Computed values

Formula & Symmetry & Method & Refractive index perpendicular to the c axis at 589 nm & Refractive index at 589 nm for light polarized along c \\
\hline
Bi2ZnTiO6 & I4mm & r²SCAN shifted to the HSE06 gap+SOC & 2.57 & 2.37 \\
Cl$_{7}$Mn$_{2}$Tl$_{3}$ & I4/mmm & r²SCAN+U+rVV10 shifted to the HSE06 gap & 2.01 & 2.04 \\